{"formula": "ordered ZnSe0.2Te0.8", "sg": "I-4, #82", "xc": "PET-OMAD-S (machine-learned potential)", "lowest optical phonon at the zone centre (negative if imaginary) [cm⁻¹]": 61.87, "mean lattice thermal conductivity at 300 K [W/(m K)]": 11.25, "lattice thermal conductivity across the c axis at 300 K [W/(m K)]": 11.44, "lattice thermal conductivity along the c axis at 300 K [W/(m K)]": 10.86, "mean lattice thermal conductivity at 300 K with a single isotope of each element [W/(m K)]": 11.52}